First-principles data

YAuZn in Pnma by AM05 (remark: doubtful: it includes the strain energy of another functional's geometry) -> ΔH_f -0.7 eV per atom
Ti4C3N in R-3m by r2SCAN meta-GGA -> ΔH_f -1.2 eV per atom
ScZnGe2 in I4/mmm by r2SCAN meta-GGA -> ΔH_f -0.4 eV per atom
Cd3STe2 in P1 by DFT (PBEsol) -> ΔH_f -0.4 eV per atom
GeSiTe3 in P-31m by r2SCAN+rVV10 -> ΔH_f -0.1 eV per atom
TiNiSb in P4/nmm by LAK -> ΔH_f -0.3 eV per atom
Be4SiN4 in P63mc by r2SCAN meta-GGA -> ΔH_f -1.2 eV per atom
TaNbPt3 in Cmcm by r2SCAN-L -> ΔH_f -0.6 eV per atom
Mo13O33 in P1 by r2SCAN+U -> ΔH_f -1.9 eV per atom
AuPO4 in C2/c by HSE06 hybrid DFT -> ΔH_f -1.3 eV per atom
Eu3WO6Cl3 in P63/m by r2SCAN meta-GGA -> ΔH_f -2.8 eV per atom
La2W2O9 in P-1 by r2SCAN meta-GGA -> ΔH_f -3.0 eV per atom; vs measured: formation enthalpy = -3707 kJ/mol
Mg2Be4CO4 in I4/mmm by r2SCAN meta-GGA -> ΔH_f -2.0 eV per atom
La2Rh4FeSb3 in P-4m2 by PET-OMat-S (machine-learned potential) -> ΔH_f -0.7 eV per atom
La3Rh2Ga3 in P-62m by WC (remark: doubtful: it includes the strain energy of another functional's geometry) -> ΔH_f -0.6 eV per atom
ordered ZrSe0.75S0.25 in C2 by HSE06 hybrid DFT -> ΔH_f -1.6 eV per atom
Mn3SnBr8 in R-3m by r2SCAN+U+rVV10 -> ΔH_f -1.1 eV per atom
MgY3Ga2 in P4/mmm by vdW-DF-cx -> ΔH_f -0.5 eV per atom
TiZrSnS6 in R-3, R-3 configuration, 100% heteroatomic pairs by rev-vdW-DF2 -> ΔH_f -1.2 eV per atom
Pb2CdBi2 in I4/mmm by vdW-DF3-opt1 (remark: doubtful: it includes the strain energy of another functional's geometry) -> ΔH_f 0.2 eV per atom
ZnIn2Te4 in I-4 by r2SCAN+rVV10 -> ΔH_f -0.5 eV per atom
AuBiS in P1 by PBEsol+SOC (remark: doubtful: it includes the strain energy of another functional's geometry) -> ΔH_f 0.1 eV per atom
Cs2NbBr2I4 in I4/mmm by DFT (PBEsol) -> ΔH_f -1.3 eV per atom
SrNi2Sb2 in P4/nmm by r2SCAN meta-GGA -> ΔH_f -0.6 eV per atom